Ba2SeI2 in Pnma was studied in r²SCAN, where its volume of the unit cell (20 atoms) equals 816.4 Å³.